zinc-blende InP [F-43m], on the r2SCAN+rVV10 structure by DD-r²SCANH with spin-orbit coupling => theoretical energy band gap 1.53 eV [experimental value: band gap 1.35 eV (300 K)]